Calculated properties

r2SCAN+U gives Cu6CoF12 (space group P-1) a shear modulus of 24.2 GPa, a Young's modulus of 65.7 GPa, a Poisson ratio of 0.36, a density of 5.01 g/cm³, a hydrostatic bulk modulus of 75.2 GPa and a universal anisotropy index of 1.2.

r2SCAN+rVV10 predicts that C12H15NO4S (space group P-1) has a hole mass (at 12° from [1−11]) of 3.6 m_e, a hole mass (at 15° from [011]) of 9.7 m_e and a hole mass (at 7° from [110]) of 15 m_e.

r2SCAN+rVV10 predicts that Bi2SiTe5 (space group P-1) has a formation energy of -0.20 eV/atom.

LAK gives Sn6SiO8 (space group F-43m) a calculated smallest direct gap of 2.107 eV.